{"compound": "C15 CaPd2", "method": "r2SCAN", "formation energy [eV/atom]": -0.72}
{"compound": "monoclinic ThGeSe", "space_group": "#11", "method": "r2SCAN+rVV10", "formation energy [eV/atom]": -1.45}
{"compound": "cubic NaCaCd2", "space_group": "#225", "method": "PBE", "formation energy [eV/atom]": -0.19}
{"compound": "rhombohedral CaSmCuNiO6", "space_group": "#146", "method": "r2SCAN", "formation energy [eV/atom]": -2.04}
{"compound": "triclinic ScNb4GaSi3", "space_group": "#2", "method": "r2SCAN", "formation energy [eV/atom]": -0.73}
{"compound": "cubic ordered RbI0.25Br0.75", "space_group": "#221", "method": "PBEsol", "formation energy [eV/atom]": -1.80}
{"compound": "FeB-type TiB", "method": "r2SCAN", "formation energy [eV/atom]": -0.90, "measured": "formation enthalpy -160.2 kJ/mol (orthorhombic, 298 K)"}
{"compound": "monoclinic CsPd4Sb4", "space_group": "#10", "method": "r2SCAN+rVV10", "formation energy [eV/atom]": -0.33}
{"compound": "Te2Br", "space_group": "P-1", "method": "rev-vdW-DF2", "formation energy [eV/atom]": -0.04, "measured": "Te2Br (phase not stated): formation enthalpy -48.2 kJ/mol (298 K, e.m.f. of galvanic cells)"}
{"compound": "cubic Th3Ni3Sb4", "space_group": "#220", "method": "r2SCAN+rVV10", "formation energy [eV/atom]": -1.01}
{"compound": "monoclinic Na3MgVO5", "space_group": "#12", "method": "r2SCAN", "formation energy [eV/atom]": -2.32}
{"compound": "monoclinic PbSi2O6", "space_group": "#15", "method": "r2SCAN+rVV10", "formation energy [eV/atom]": -2.31}
{"compound": "LuHBr2", "space_group": "P63/mmc", "method": "PBE", "formation energy [eV/atom]": -1.45}
{"compound": "triclinic KMo3Se9", "space_group": "#1", "method": "r2SCAN+rVV10", "formation energy [eV/atom]": -0.65}
{"compound": "monoclinic HBO2", "space_group": "#4", "method": "r2SCAN", "formation energy [eV/atom]": -1.97, "measured": "HBO2 (phase not stated): formation enthalpy -794.25 kJ/mol (298.15 K)"}
{"compound": "tetragonal PtAu2", "space_group": "#139", "method": "r2SCAN", "formation energy [eV/atom]": 0.03}